Simulation summary

DFT-PBEsol predicts that trigonal Nb₂MoWFe₈ [P3m1] (remark: doubtful) has a unit cell volume (12 atoms) of 145.0 Å³.
HISS predicts that tetragonal NbPd₂Cu [P4/mmm] (remark: doubtful: it relaxed to a cell whose proportions differ from the given one's by over 8%) has a unit cell volume of 60.89 Å³ and a number of formula units Z of 1.
r2SCAN+D3(BJ)-ATM gives cubic lanthanum aluminum oxide a unit cell volume of 53.96 Å³ and a number of formula units Z of 1.
PET-OMAD-S (machine-learned potential) predicts that KBaLaWO6 [F-43m] has a unit cell volume of 635.7 Å³, a number of atoms in the cell of 40 and a volume per atom of 15.89 Å³.